formula, space group, system, functional, remark, result, measured
Ca2LaNbO6, "Pc, no. 7", -, hybrid DFT (HSE06), -, computed max. energy gap near E_F 5.177 eV; computed E_gap (HOMO-LUMO) 5.177 eV, -
bismuth orthophosphate, "Cmcm, no. 63", -, hybrid DFT (HSE06), -, computed max. energy gap near E_F 5.229 eV; computed E_gap (HOMO-LUMO) 5.229 eV, BiPO4 (phase not stated): band gap 4.2 eV (approximate value)
SrBi2S4, "Cmcm, no. 63", "As-on-S substitution (next to 4 Bi), site fraction 1/16", hybrid DFT (HSE06), doubtful: the cell's symmetry or starting geometry may have kept it from a lower structure, computed max. energy gap near E_F 0.808 eV; computed E_gap (HOMO-LUMO) 0.808 eV, -
ZnGaAsS, "R3m, no. 160", -, DD-RSH-CAM, -, computed max. energy gap near E_F 2.202 eV; computed E_gap (HOMO-LUMO) 2.202 eV, -
In5Ga3TeSe7, "P3m1, no. 156", -, HSE06+D3(BJ), -, computed max. energy gap near E_F 0.723 eV; computed E_gap (HOMO-LUMO) 0.723 eV, -
K2MnSe2, "Ibam, no. 72", "Zn-on-Mn substitution, site fraction 1/6", HISS, not the ground state, computed max. energy gap near E_F 3.092 eV; computed E_gap (HOMO-LUMO) 3.092 eV; cell spin magnetic moment 25 Bohr magnetons; largest local magnetic moment (spin contribution) 4.562 Bohr magnetons, -